* HfSi3S8 [C2/m]: r2SCAN hole mass (harmonic mean over directions) 0.549 m_e
* Ca3N2 [R-3c]: r²SCAN with spin–orbit coupling (remark: The undoped crystal's own electrons and holes change the coefficient by 10 μV/K or more up to 10¹⁸ per cm³ at 900 K, and the second set's often at heavier doping and lower temperature too. Those values hang on the gap, and on giving electrons and holes the same relaxation time. r2SCAN usually makes a gap too narrow. HSE06 gives these bands a gap of 1.72 eV) undoped Seebeck coefficient with scattering by density of states (900 K) -616 μV/K